r²SCAN gives RbCaAs (P4/nmm, no. 129) (temperature: 300) a κ_L along the highest-κ direction at 300 K (r2SCAN, BTE) of 1.99 W/mK, a lattice contribution to the thermal conductivity at 300 K (directional average, single isotope per element, r2SCAN + BTE) of 1.64 W/mK, a relative weight of four-phonon processes in the scattering of heat-conducting phonons at 300 K (r2SCAN Boltzmann transport) of 18 % and a phonon mean free path at 50% cumulative lattice thermal conductivity at 300 K (BTE, r2SCAN) of 4.6 nm.
r²SCAN predicts that TiMnFeSi (F-43m) has a maximum local magnetic moment of 0.83 μB, a net magnetization of 0.25 T, an absolute DOS spin polarization at E_F of 98 % and an energy gain of the FM state over the most stable alternative spin configuration of 32 meV per magnetic atom.
GGA-PBEsol gives MgCuP (P6₃/mmc, no. 194) a density of states N(E) averaged over approximately E_F ± 0.2 eV of 0.118 states/eV per atom, a G_Hill of 31.00 GPa, an E_VRH of 83.49 GPa, a single-crystal elastic constant C11 of 198.9 GPa, a single-crystal elastic constant C12 of 110.8 GPa and a single-crystal elastic constant C13 of 44.57 GPa.
GGA-PBEsol predicts that Al₃AsSb₂ (P3m1, no. 156) (under uniaxial strain of +1.5% in the [0001] direction) has a lowest zone-centre optic mode frequency (negative when imaginary) of 45.74 1/cm, an isotropic average of the lattice thermal conductivity tensor at 300 K of 27.81 W/mK, a lattice thermal conductivity perpendicular to the c axis at 300 K of 30.25 W/mK, a lattice contribution to the c-axis thermal conductivity at 300 K of 22.94 W/mK and an isotopically pure lattice thermal conductivity κ_pure at 300 K, averaged over x, y and z of 28.25 W/mK.
r²SCAN gives Hf3Al4C6 (R-3m) an E_form of -0.6 eV per atom.
a learned potential, harmonic, on a structure that the potential relaxed and DFT didn't gives Ag₂HgF₄ (I4̄2d, no. 122) a wavenumber of the lowest-lying q = 0 optical phonon computed with an ML potential (negative for an unstable mode) of 35 1/cm, a highest Γ-point phonon frequency without LO-TO splitting (machine-learning potential) of 402 1/cm, a lowest phonon frequency at cell-doubling wavevectors from a machine-learning potential (negative if imaginary) of 16 1/cm, a MLIP minimum phonon frequency ω_min (negative if imaginary, otherwise 0) of -25 1/cm and a maximum phonon frequency (machine-learning potential) of 403 1/cm.
r²SCAN gives Cr₂AlB₂ MAB phase a theoretical band gap E_g of 0.0 eV.
In experiments on HfN (Fm-3m), the shear modulus is 174 GPa (rock salt) and the Young's modulus is 464 GPa (NaCl type). r²SCAN gives δ-HfN an elastic shear modulus of 164.3 GPa and an elastic modulus of 413 GPa.
Measurements on BaSe (Fm-3m) find a smallest direct gap of 3.66 eV (NaCl type, single crystal, 2 K, direct gap at X point). GW (G₀W₀@PBE) gives rock-salt BaSe (Fm-3m) a theoretical E_g^dir of 3.323 eV.
vdW-DF-cx predicts that TmPtOS₂Cl (P3̄m1, no. 164) has a mass density of 7.16 g/cc.
GGA-PBE gives B3 AlP (under uniaxial strain of -2% in the [001] direction) (remark: doubtful: the result may have an error that comes from the set-up or the analysis) an effective mass of electrons of 0.35 m₀.
r²SCAN+rVV10 predicts that Li₃CrCl₆ (C2/m, no. 12) has an E_form of -1.9 eV per atom.